With r²SCAN, we obtain for orthorhombic Sc5In (space group Amm2) a states at the Fermi level of 0.94 per eV per atom.